Simulation summary

Q: What does DFT-r2SCAN give for fergusonite-type TaSmO4?
A: The shear modulus is 72 GPa and the Young's modulus is 188 GPa.

Q: What does DFT-r2SCAN give for copper zinc sulfide (Cu4ZnS5) [P3m1]?
A: The shear modulus is 27 GPa and the Young's modulus is 73 GPa.

Task: estimate the DFT-r2SCAN result for intermetallic Ta5NiRu6 [Immm].
Answer: shear modulus 78.1 GPa, Young's modulus 213 GPa, Poisson ratio 0.36, density 14.3 g/cm³, hydrostatic bulk modulus 256 GPa and universal anisotropy index 1.9

Task: estimate the DFT-r2SCAN result for lanthanum tantalum nitride (La3Ta2N6) [I4/mmm].
Answer: shear modulus 91 GPa and Young's modulus 232 GPa

Task: estimate the DFT-r2SCAN result for strontium zinc arsenide (SrZn2As2) [P-3m1].
Answer: shear modulus 38.2 GPa, Young's modulus 95.0 GPa, Poisson ratio 0.24, density 5.47 g/cm³, hydrostatic bulk modulus 61.5 GPa and universal anisotropy index 0.41

Q: What does DFT-r2SCAN give for copper aluminum selenide (CuAl2Se4) [I-42m]?
A: The shear modulus is 20.1 GPa, the Young's modulus is 52.3 GPa, the Poisson ratio is 0.30, the density is 4.40 g/cm³, the hydrostatic bulk modulus is 43.4 GPa and the universal anisotropy index is 1.3.

Q: What does DFT-r2SCAN give for Ca3Zr2TaN6 [C2/m]?
A: The shear modulus is 142 GPa, the Young's modulus is 340 GPa, the Poisson ratio is 0.20, the density is 6.14 g/cm³, the hydrostatic bulk modulus is 187 GPa and the universal anisotropy index is 0.06.

Q: What does DFT-r2SCAN give for yttrium zirconium nitride (Y2ZrN3) [C2/m]?
A: The shear modulus is 147 GPa and the Young's modulus is 354 GPa.

Task: estimate the DFT-r2SCAN result for intermetallic Ba2Au3Zn4In [P-4m2].
Answer: shear modulus 14.7 GPa, Young's modulus 40.7 GPa, Poisson ratio 0.39, density 8.89 g/cm³, hydrostatic bulk modulus 59.6 GPa and universal anisotropy index 1.7

Task: estimate the DFT-r2SCAN result for intermetallic Nb4AgAu5 [P4/mmm].
Answer: shear modulus 60.5 GPa, Young's modulus 162 GPa, Poisson ratio 0.34, density 14 g/cm³, hydrostatic bulk modulus 173 GPa and universal anisotropy index 0.55

Q: What does DFT-r2SCAN give for intermetallic Y3PtAg2 [P-3m1]?
A: The shear modulus is 33.1 GPa, the Young's modulus is 88.0 GPa, the Poisson ratio is 0.33, the density is 8.25 g/cm³, the hydrostatic bulk modulus is 87.2 GPa and the universal anisotropy index is 0.03.

Q: What does r2SCAN+rVV10 give for La8PdAs3Te4 [R-3m]?
A: The shear modulus is 32.7 GPa, the Young's modulus is 83.5 GPa, the Poisson ratio is 0.28, the density is 6.44 g/cm³, the hydrostatic bulk modulus is 62.1 GPa and the universal anisotropy index is 1.2.

As measured, PbCsF3 (Pm-3m) has a density of 6 g/cm³.
Task: estimate the DFT-r2SCAN result for cubic PbCsF3.
Answer: shear modulus 18.0 GPa, Young's modulus 47.7 GPa, Poisson ratio 0.33, density 5.84 g/cm³, hydrostatic bulk modulus 45.9 GPa and universal anisotropy index 2.2

Q: What does DFT-r2SCAN give for intermetallic ScFeAl [Amm2]?
A: The shear modulus is 69.5 GPa, the Young's modulus is 170 GPa, the Poisson ratio is 0.22, the density is 4.36 g/cm³, the hydrostatic bulk modulus is 103 GPa and the universal anisotropy index is 0.17.

Q: What does DFT-r2SCAN give for GaPO3S [P1]?
A: The shear modulus is 21.7 GPa, the Young's modulus is 52.1 GPa, the Poisson ratio is 0.20, the density is 2.98 g/cm³, the hydrostatic bulk modulus is 27.1 GPa and the universal anisotropy index is 1.5.

Task: estimate the DFT-r2SCAN result for In2MgGeN4 [I-42m].
Answer: shear modulus 70 GPa and Young's modulus 181 GPa